DFT results

r2SCAN meta-GGA predicts that Nb6RhPt (No. 200) has a permittivity at 633 nm (ε1) of -5.1 and a permittivity at 633 nm (ε2) of 36.
r2SCAN meta-GGA gives PdCuGa (No. 12) a permittivity at 633 nm (ε1) of -6.0 and a permittivity at 633 nm (ε2) of 12.
r2SCAN meta-GGA predicts that Ni3SiP (No. 26) has a permittivity at 633 nm (ε1) of -0.81 and a permittivity at 633 nm (ε2) of 24.
r2SCAN meta-GGA gives Nb2Ni3Al (No. 194) a permittivity at 633 nm (ε1) of -0.88 and a permittivity at 633 nm (ε2) of 30.
r2SCAN meta-GGA gives HfRhIrAl (No. 119) a permittivity at 633 nm (ε1) of 9.9 and a permittivity at 633 nm (ε2) of 18.
r²SCAN+rVV10 gives SnTe (P63/mmc) a permittivity at 633 nm (ε1) of 17 and a permittivity at 633 nm (ε2) of 39.
r2SCAN meta-GGA predicts that Zr3Rh2Au (No. 123) has a permittivity at 633 nm (ε1) of -8.0 and a permittivity at 633 nm (ε2) of 9.8.
r2SCAN meta-GGA gives Y2CuSn3 (Fmmm) a permittivity at 633 nm (ε1) of -1.8 and a permittivity at 633 nm (ε2) of 27.
r2SCAN meta-GGA predicts that Sc5Pd4Sn (No. 123) has a permittivity at 633 nm (ε1) of -4.0 and a permittivity at 633 nm (ε2) of 10.
r2SCAN meta-GGA predicts that Mg2PtGe (P21/m) has a permittivity at 633 nm (ε1) of -2.6 and a permittivity at 633 nm (ε2) of 11.
r2SCAN meta-GGA predicts that Sr2MgPt7P3 (No. 119) has a permittivity at 633 nm (ε1) of -3.9 and a permittivity at 633 nm (ε2) of 17.
r2SCAN meta-GGA gives SrAg6Ga4 (No. 187) a permittivity at 633 nm (ε1) of -16 and a permittivity at 633 nm (ε2) of 14.
r2SCAN meta-GGA predicts that ScNi (No. 63) has a permittivity at 633 nm (ε1) of -0.88 and a permittivity at 633 nm (ε2) of 19.
r²SCAN+rVV10 gives ordered SrSnAs0.5P0.5 (No. 99) a permittivity at 633 nm (ε1) of 6.1 and a permittivity at 633 nm (ε2) of 10.
r2SCAN meta-GGA gives Ti10AuSb5 (No. 97) a permittivity at 633 nm (ε1) of -0.54 and a permittivity at 633 nm (ε2) of 14.
r2SCAN meta-GGA gives YZrRu2 (No. 225) a permittivity at 633 nm (ε1) of 0.91 and a permittivity at 633 nm (ε2) of 17.
r2SCAN meta-GGA gives Co2PdGa3 (No. 123) a permittivity at 633 nm (ε1) of 2.0 and a permittivity at 633 nm (ε2) of 12.
r2SCAN meta-GGA gives SrAg2ZnIn (No. 44) a permittivity at 633 nm (ε1) of -17 and a permittivity at 633 nm (ε2) of 14.
r2SCAN meta-GGA gives SrCa4Ir (No. 71) a permittivity at 633 nm (ε1) of -4.9 and a permittivity at 633 nm (ε2) of 6.0.
r2SCAN meta-GGA predicts that SrZnGa2Al (No. 119) has a permittivity at 633 nm (ε1) of 11 and a permittivity at 633 nm (ε2) of 23.
r2SCAN meta-GGA predicts that Ca2Ni4Sn3Ge (P-4m2) has a permittivity at 633 nm (ε1) of -7.1 and a permittivity at 633 nm (ε2) of 10.
r2SCAN meta-GGA predicts that Hf2MnAg (No. 123) has a permittivity at 633 nm (ε1) of 5.7 and a permittivity at 633 nm (ε2) of 18.
r²SCAN+rVV10 predicts that HgSbAs (P3m1) has a permittivity at 633 nm (ε1) of 6.7 and a permittivity at 633 nm (ε2) of 43.
r2SCAN meta-GGA gives L12 trititanium aluminide a permittivity at 633 nm (ε1) of -0.15 and a permittivity at 633 nm (ε2) of 24.